Calculations on SrThBr6 (space group Pmma) with r2SCAN+rVV10 yield a unit cell volume (Z = 2) of 476.5 Å³ and a volume per atom of 29.78 Å³.
Calculations on anti-ReO3 tricopper nitride with DFT (r2SCAN) yield a unit cell volume of 54.35 Å³ and a number of atoms in the cell of 4.
With DFT (PBE), we obtain for B2 ScAl (space group Pm-3m) a unit cell volume of 38.61 Å³ and a number of atoms in the cell of 2.
Calculations on KBa2AgBr6 (space group R3) with MACE-MPA-0 (machine-learned potential) yield a volume of the conventional unit cell (hexagonal axes, 30 atoms) of 1205 Å³.
Calculations on Ca2Fe2Mo3O9 (space group Cm) with r2SCAN+U yield a unit cell volume (Z = 2) of 369.3 Å³ and a volume per atom of 11.54 Å³.
With SevenNet-l3i5 (machine-learned potential), we obtain for HfWTi2O8 (space group Pmmm) a unit cell volume of 140.2 Å³ and a number of formula units Z of 1.
Calculations on α-Pb3V2O8 (space group C2) with r2SCAN+rVV10 yield a unit cell volume of 384.0 Å³ and a number of atoms in the cell of 26.
Calculations on BaCaTe2 (space group P4/mmm) with vdW-DF-C09 yield a cell volume V (4 atoms) of 149.1 Å³ and a volume per atom of 37.28 Å³.
Calculations on Cd7Sn (space group Fm-3m) with DFT (PBEsol) yield a volume of the conventional unit cell (Z = 4) of 696.6 Å³ and a volume per atom of 21.77 Å³.
With DFT (r2SCAN), we obtain for Y3NbRu4 (space group P4/mmm) a unit-cell volume of 148.1 Å³ and a number of formula units Z of 1.
With DFT (r2SCAN), we obtain for Sc4C2AsS (space group P-6m2) a unit cell volume of 126.6 Å³ and a number of atoms in the cell of 8.
Calculations on LaCd2 (space group P6/mmm) with DFT (r2SCAN) yield a unit cell volume of 80.25 Å³ and a number of formula units Z of 1.
Calculations on LaAg2Sn (space group P6_3/mmc) with MACE-MPA-0 (machine-learned potential) yield a unit-cell volume of 194.3 Å³, a number of atoms in the cell of 8 and a volume per atom of 24.29 Å³.
With SevenNet-0 (machine-learned potential), we obtain for Zn3InO4 (space group I-42m) a unit cell volume of 220.4 Å³ and a number of atoms in the cell of 16.
Calculations on C9H7Sb3 (space group P-1) with rVV10 yield a conventional cell volume of 493.2 Å³ and a number of atoms in the cell of 38.
Calculations on Nb3Ir (space group Pm-3n) with DFT (r2SCAN) yield a unit cell volume (Z = 2) of 136.5 Å³ and a volume per atom of 17.06 Å³.
With r2SCAN+rVV10, we obtain for CaMnRhP2 (space group I-4m2) a volume of the unit cell of 151.8 Å³ and a number of formula units Z of 2.
With DFT (PBEsol), we obtain for KNaSeO4 (space group P-3m1) a volume of the conventional unit cell (14 atoms) of 213.1 Å³.
Calculations on NbSi (space group Pnma) with DFT (r2SCAN) yield a conventional cell volume of 122.9 Å³ and a number of atoms in the cell of 8.
With DFT (r2SCAN), we obtain for VWP4 (space group Cm) a unit cell volume (Z = 2) of 170.9 Å³.
With DFT (LDA), we obtain for Po (polonium) (space group P3_221) (remark: doubtful: it relaxed to a cell whose proportions differ from the given one's by over 8%) a unit-cell volume (3 atoms) of 107.8 Å³.
With DFT (r2SCAN), we obtain for Sc4Pt3Sn (space group P4/mmm) a unit cell volume (8 atoms) of 150.9 Å³.
With rev-vdW-DF2, we obtain for Cs2KGaAs2 (space group Ibam) a volume of the conventional unit cell of 828.5 Å³ and a number of formula units Z of 4.
With r2SCAN-L, we obtain for Cu3Au-type Mg3In a unit cell volume (Z = 1) of 87.48 Å³.